Simulation summary

| crystal | symmetry | system | functional | result |
|---|---|---|---|---|
| NbCu6O8 | I422 | - | r2SCAN | magnetic moment per atom 0.00 μB per atom |
| NaBr·2H2O | P2_1/c | conduction electrons | r2SCAN + SOC | Seebeck coefficient S at T = 600 K and doping concentration 1e+18 cm⁻³ -475 uV/K; Seebeck coefficient S at T = 600 K and doping concentration 1e+19 cm⁻³ -280 uV/K; Seebeck coefficient S at T = 600 K and doping concentration 1e+20 cm⁻³ -112 uV/K |